First-principles data

- HgNiF$_2$ (Fdd2): r²SCAN+U absolute value of the spin moment μ$_S$ at the Ni site (SOC included) 1.69 Bohr magnetons
- Ba$_6$Ga$_2$O (P2$_1$/c), (10-4) surface plane: r²SCAN E$_{vac}$ − E$_F$ 2.44 eV
- CaLaC$_4$ (C2/m): r²SCAN elastic tensor component C$_{46}$ 17.0 GPa
- Ba$_2$NpS$_6$ (P4$_2$/nmc): r²SCAN+rVV10 ΔE$_f$ -1.79 eV per atom
- Sn$_3$IrS$_8$ (R-3m): r²SCAN+rVV10 orbital-resolved DOS at E$_F$ for Sn 5s (eV⁻¹ per Sn atom) 0.035, orbital-resolved DOS at E$_F$ for Sn 5p (eV⁻¹ per Sn atom) 0.038, orbital-resolved DOS at E$_F$ for Ir 5d (eV⁻¹ per Ir atom) 1.35, orbital-resolved DOS at E$_F$ for S 3p (eV⁻¹ per S atom) 0.80
- CaInAlS$_4$ (Cmcm): r²SCAN+SOC spin-orbit-induced spin splitting in the valence band 0.00 meV, spin-splitting coefficient α$_{VB}$ 0.00 eV Å, energy separation of the spin-split conduction bands 0.00 meV, CB spin-splitting coefficient α 0.00 eV Å
- Sr2PdAl4Si3 (P-4m2): r²SCAN cell volume per atom 20.1 A^3/atom
- Ia-3 In2O3(100) on P-421m AgYTe2(001): r²SCAN+rVV10 with HSE06 band edges valence band offset ΔE$_v$ (positive if lower in the substrate) -3.18 eV, conduction band offset ΔE$_c$ (positive if lower in the substrate) -2.02 eV